Calculations on Zr4GeSb in P4/mcc with r²SCAN yield a density of states at the Fermi level with spin-orbit coupling of 0.39 per eV per atom.